[r²SCAN+rVV10] RbGeI3(100) covered by cubic C(100): minimum interfacial distance = 2.00 Å
[r²SCAN+rVV10] Fm-3m Pd(111) on R3m GeTe(11-20): minimum interfacial distance = 2.31 Å, potential step due to the interface dipole = 0.565 eV